{"formula": "ordered ZnSe0.25S0.75", "sg": "R3m", "case": "Se-on-Zn antisite defect (Se_{Zn}), site 3a at 0 0 0.5", "xc": "r2SCAN with HSE06 band edges", "remark": "further charges may be stable", "unpaired-spin count for q = +1": 1, "unpaired-spin count for q = 0": 0.00, "unpaired-spin count for q = -1": 1, "unpaired-spin count for q = -2": 0.00}
{"formula": "half-Heusler SnNiTh", "xc": "r2SCAN", "bulk modulus B0 [GPa]": 105}
{"formula": "copper palladium rhodium sulfide CuPdRhS4", "sg": "Imma", "case": "(110) surface plane, Cu termination above PdRhS4", "xc": "r2SCAN", "WF [eV]": 5.0}
{"formula": "bismuth platinum oxide BiPt3O6", "sg": "Cmmm", "xc": "r2SCAN", "O 2p orbital occupancy per atom": 4.9, "mean energy of the filled oxygen 2p states measured from the Fermi level [eV]": -5.63}
{"formula": "R-3c Ti2O3(01-12) covered by Pm-3n Nb3Au(100)", "xc": "r2SCAN+rVV10", "W_sep [J/m^2]": 2.79, "shortest distance across the interface [Å]": 2.15, "work function of Nb3Au minus that of Ti2O3 [eV]": 0.952}
{"formula": "copper titanium selenide Cu4TiSe4", "sg": "I-42m", "case": "at 300 K", "xc": "r2SCAN", "lattice thermal conductivity [W/m·K]": 3.3, "monoisotopic lattice thermal conductivity [W/m·K]": 3.3, "κph with boundary scattering for 100 nm grains [W/m·K]": 1.6, "lattice thermal diffusivity (D_lat) [mm²/s]": 1.7, "ρc_v [MJ/(m³ K)]": 1.98, "heat-capacity-weighted anharmonic phonon linewidth as a percentage of frequency": 3.3}
{"formula": "OsSe6", "sg": "C2", "xc": "r2SCAN+rVV10", "average volume per atom [Å³/atom]": 23}
{"formula": "V2Ba2Te2O11", "sg": "P21/m", "xc": "r2SCAN", "ion-clamped dielectric constant": 3.74, "ionic dielectric constant ε_ion": 12.5, "refractive index (RI)": 1.93, "birefringence δ": 0.139, "reflectivity below the band gap": 0.101, "electronic polarizability volume [Å³ per formula unit]": 31.7}
{"formula": "Pu2SbTe", "sg": "P4/mmm", "xc": "r2SCAN+rVV10", "Sb local moment [μ_B]": -0.17, "Te local moment [μ_B]": -0.09}
{"formula": "In2RhS4", "sg": "Imma", "xc": "r2SCAN", "remark": "without LO-TO splitting", "maximum zone-center phonon frequency (no LO-TO splitting) [cm^-1]": 349}
{"formula": "intermetallic La4ZnAl", "sg": "C2/m", "xc": "r2SCAN", "lanthanum 5d density of states at the Fermi energy per eV per lanthanum atom": 0.71, "lanthanum 4f density of states at the Fermi energy per eV per lanthanum atom": 0.11, "zinc 3d density of states at the Fermi energy per eV per zinc atom": 0.011, "aluminum 3p density of states at the Fermi energy per eV per aluminum atom": 0.48}
{"formula": "cesium praseodymium zinc selenide CsPrZnSe3", "sg": "Cmcm", "xc": "r2SCAN+rVV10", "formation energy of the most stable exchange antisite pair [eV]": 2.11}